Calculated properties

FeHf<sub>5</sub>Zn<sub>4</sub> (#123) by r2SCAN meta-GGA → resistivity times mean free path along worst axis 53.8 ×10⁻¹⁶ Ω m², spin polarisation of current 16 %
Co<sub>4</sub>NiPt<sub>3</sub> (#71) by r2SCAN meta-GGA → resistivity times mean free path along worst axis 10.2 ×10⁻¹⁶ Ω m², spin polarisation of current 37 %
Pd2RhSn (P4/mmm) by r2SCAN meta-GGA → resistivity times mean free path along worst axis 10.6 ×10⁻¹⁶ Ω m²
Ca<sub>2</sub>Sr<sub>3</sub>Te<sub>6</sub>Y (#12) by r2SCAN+rVV10 → resistivity times mean free path along worst axis 66.3 ×10⁻¹⁶ Ω m²
Fe<sub>2</sub>PtSc<sub>8</sub> (#12) by r2SCAN meta-GGA → resistivity times mean free path along worst axis 68.8 ×10⁻¹⁶ Ω m²
AgBa<sub>3</sub>Zn<sub>3</sub> (#12) by r2SCAN meta-GGA → resistivity times mean free path along worst axis 45.4 ×10⁻¹⁶ Ω m²
Sn<sub>3</sub>Y<sub>3</sub>Zn (#12) by r2SCAN meta-GGA → resistivity times mean free path along worst axis 55.8 ×10⁻¹⁶ Ω m², spin polarisation of current 11 %
low-temperature Ni<sub>3</sub>Sn<sub>2</sub> by r2SCAN meta-GGA → resistivity times mean free path along worst axis 19.8 ×10⁻¹⁶ Ω m²